{"formula": "cubic ZrIr₇", "sg": "No. 225", "xc": "DFT-HSE06", "cell volume V [Å³]": 468.7, "number of formula units Z": 4}